First-principles data

YLuO₂F₂ (R3m); HSE06; calculated lowest direct bandgap 6.83 eV
ZnBiRbO₃ (P2₁/m); HSE06; calculated lowest direct bandgap 3.52 eV; calculated band gap in the presence of spin-orbit coupling 3.14 eV; calculated direct gap Eg,dir with spin-orbit coupling included 3.28 eV
GaGeAsS (P6̄m2); HSE06; calculated lowest direct bandgap 1.36 eV
C16H26NiO2S4 (P-1); HSE06; calculated lowest direct bandgap 3.44 eV; calculated band gap in the presence of spin-orbit coupling 3.41 eV